Calculated properties

With PBEsol, we obtain for La substituting for Sc in ScTaAl4 (F-43m) (1 in 4) a density of electronic states g(E) within roughly 0.4 eV on either side of the Fermi level of 0.365 states/eV per atom.